We ran MACE-MPA-0 (machine-learned potential) on Cu3Cd (Pmmm) (remark: doubtful) and found that its cell volume (Z = 1) is 56.96 Å³.
We ran PET-OMat-S (machine-learned potential) on indium(III) fluoride (InF3) (R-3c) and found that its cell volume (hexagonal axes, 24 atoms) is 388.4 Å³.
We ran PBE+U on Ag5NiF8 (R-3m) and found that its cell volume (hexagonal axes) is 692.6 Å³ and its number of formula units Z is 3.
When Mg2Pd5P2 (P4/mmm) is calculated with MS-B86bl, the cell volume is 137.3 Å³ and the number of formula units Z is 1.
We ran rev-vdW-DF2 on indium (In) (I41/amd) and found that its cell volume (4 atoms) is 114.0 Å³ and its volume per atom is 28.50 Å³.
When YHfF7 (P21) is calculated with r2SCAN meta-GGA, the cell volume is 276.5 Å³ and the number of formula units Z is 2.
We ran MACE-MPA-0 (machine-learned potential) on CaCd2PSb (P3m1) and found that its cell volume is 131.2 Å³ and its number of atoms in the cell is 5.
When CdMg2Te3 (Cc) is calculated with PET-OMat-S (machine-learned potential), the cell volume is 843.3 Å³ and the number of formula units Z is 4.